| compound | symmetry | experimental value | method | result |
|---|---|---|---|---|
| SnOF2 | Pnma | SnOF2 (cubic): density = 4.77 g/cm³ | r2SCAN+rVV10 | density 5.20 g/cm³; energy above competing phases 68 meV/atom; cohesive energy 4.36 eV/atom |
| Ni2CoS4 | Imma | - | DFT (r2SCAN) | net moment 0.00 μB/atom |